Simulation summary

Zr(PO4)F [C2/c, no. 15]; r²SCAN; E_above_hull 7 meV atom⁻¹; E_coh 6.22 eV per atom; crystal density 3.51 g cm⁻³
ordered GeSe0.75S0.25 [P-1, no. 2], Se-on-Ge antisite defect (Se_Ge), crystallographic site 2i, (x, y, z) = (0.24, 0.62, 0.62); r2SCAN+rVV10 with HSE06 band edges (remark: further charges may be stable); zero-phonon line (ZPL) for electron capture at q = 0 0.77 eV; lattice reorganization energy λ (e⁻ capture, initial q = 0) 0.45 eV; ⟨ħω⟩ (e⁻ capture, initial q = 0) 16 meV; lower bound on the HR factor for electron capture at charge 0 28.5; classical barrier for nonradiative electron capture in the 0 charge state 0.06 eV
RbLiScBr5 [C2/c, no. 15]; HSE; theoretical direct gap Eg^dir 4.29 eV; theoretical band gap including spin-orbit coupling 4.21 eV
Ca3Sc2O6 [I4/mmm], on the lattice of Ca3Al2O6; r2SCAN+D3(BJ); frequency of the lowest Γ-point optical mode (negative values denote imaginary frequencies) 83.98 cm^-1; ⟨ε∞⟩ 3.971; directionally averaged long-wavelength refractive index 1.993; extraordinary minus ordinary refractive index -0.018
Y2AgCuO4 [P-6m2], (0001) surface, ending in half a plane of Ag over O; r²SCAN; outward displacement of the outermost Ag atoms relative to the slab centre -0.75 angstrom
Y2MnRuSi2 [P-4m2, no. 115]; r²SCAN; dNN(Mn–Si) 2.48 angstrom; dNN(Ru–Si) 2.48 angstrom; dNN(Y–Si) 2.97 angstrom
CdTe(001) with an YRh overlayer; r²SCAN; interfacial energy per unit area (γ_int) -0.31 J/m²
Sc5Ge3 [P63/mcm, no. 193], uniaxially strained by +2.4% along [1-100], zero transverse strain; r2SCAN+rVV10; density of electronic states g(E) within roughly 0.4 eV on either side of the Fermi level 0.596 states/eV per atom; energy difference ΔE with respect to the unstrained lattice 7.301 meV atom⁻¹; uniaxial stress (+ tensile, − compressive) 4.778 GPa
cubic TaC(100)/monoclinic Ba3As14(001); r2SCAN+rVV10 (remark: this method failed a lab check: work of separation); work of separation 0.69 J/m²
NaGdCr2O8 [I-4m2, no. 119]; r²SCAN; electric field gradient Vzz at Na 0.56 ×10²¹ V/m²; asymmetry parameter of the electric field gradient at Na 0.00; absolute value of the nuclear quadrupole coupling constant of sodium 1.40 MHz; highest zero-field quadrupole resonance frequency of the Na nuclei 0.698 MHz; electric field gradient Vzz at Gd 2.72 ×10²¹ V/m²; asymmetry parameter of the electric field gradient at Gd 0.00
wurtz-stannite AgCd2GaS4(010)/trigonal CaMg2As2(10-11); r2SCAN+rVV10 with HSE06 band edges; valence-band offset (AgCd2GaS4 minus CaMg2As2) -0.96 eV; conduction-band offset (AgCd2GaS4 minus CaMg2As2) -0.57 eV
Zr11Fe4Zn9 [Cmmm, no. 65]; r²SCAN; dNN(Zr–Fe) 2.61 angstrom; dNN(Fe–Zn) 2.68 angstrom; minimum Zn–Zn interatomic distance 2.77 angstrom; dNN(Zr–Zn) 2.85 angstrom
AgAl3As2Te2 [P-4m2, no. 115], at T = 300 K; r2SCAN+rVV10; median speed of heat-carrying phonons along the lowest-κ direction 1.7 km/s; median relaxation time of heat-carrying phonons along the lowest-κ direction 46 ps
NaMgMoF6 [P-31c]; r2SCAN+U; magnetic moment per atom 0.33 μ_B/atom
RbTl(SeO4)2 [R-3, no. 148]; r²SCAN; effective hole mass parallel to the ab plane 5.8 m0; mh* along c 3.9 m0
Mg3Ag4Ga [R-3m]; r²SCAN; ε2^inter(3 eV) 9.0; ε2^inter(5 eV) 2.0
Cd2ZnS2Se [P3m1, no. 156], P = 6 GPa; PET-MAD-S 1.6 (machine-learned potential); volume 22.4 Å³ per atom
CsNaPtAs2 [Cmcm, no. 63]; r2SCAN+rVV10; heat of formation -0.60 eV per atom
LaCoZn3 [P21/m, no. 11]; r²SCAN; heat of formation -0.17 eV per atom
L10 MnPd [P4/mmm, no. 123], uniaxially strained by +3% along [001], zero transverse strain; HSE; density of electronic states g(E) within roughly 0.4 eV on either side of the Fermi level 0.245 states/eV per atom; highest Gamma-point phonon wavenumber of the calculated cell 201.3 cm^-1; highest spin moment of any atom 4.550 μ_B; energy difference ΔE with respect to the unstrained lattice 7.321 meV atom⁻¹; uniaxial stress (+ tensile, − compressive) 4.848 GPa; vs measured: unstrained MnPd (CuAuI type, P4/mmm): ordered moment 4.4 μB (for Mn, 298 K, neutron diffraction)
La4IrGa12 [Im-3m, no. 229], 193Ir Mössbauer effect; r²SCAN; iridium isomer shift referenced to metallic iridium -0.69 mm/s; QS(Ir) 0.00 mm/s
VCrCoIr [Pmmm, no. 47]; r²SCAN; absolute value of the nuclear quadrupole coupling constant of chromium 7.88 MHz; highest zero-field quadrupole resonance frequency of the Cr nuclei 4.48 MHz; electric field gradient Vzz at Co 4.56 ×10²¹ V/m²; absolute value of the nuclear quadrupole coupling constant of cobalt 46.3 MHz; highest zero-field quadrupole resonance frequency of the Co nuclei 9.93 MHz
Mg5PdPt6 [Immm, no. 71]; r²SCAN; width of the hyperbolic region 0.00 eV; average interband dielectric loss factor ε″ over the 800–2500 nm band 36
Np2ClF6 [Immm, no. 71]; r2SCAN+U; dNN(Np–F) 2.30 angstrom; dNN(Np–Cl) 2.74 angstrom